| crystal | space group | system | theory | result | experiment |
|---|---|---|---|---|---|
| tetragonal CsLaRu$_4$Ge$_4$ | P4/mmm, No. 123 | - | PBE | ΔE$_f$ -0.36 eV atom⁻¹ | - |
| orthorhombic ordered Hf$_{0.5}$Ti$_{0.5}$WO$_4$ | Cmmm, No. 65 | -0.5% uniaxial strain along [001] | PBEsol | calculated bandgap energy 0.00 eV | - |
| alpha-GeTe | - | -1% biaxial strain in the (0001) plane | revPBE | harmonic average of the effective mass of holes over crystal directions 0.218 m_e | GeTe (R3m): hole mass 0.3 m_e (2e+20 carriers per cm³, density-of-states) |
| monoclinic Ca$_4$Se$_3$SO$_{12}$ | Pm, No. 6 | - | PBE | calculated bandgap energy 3.90 eV | - |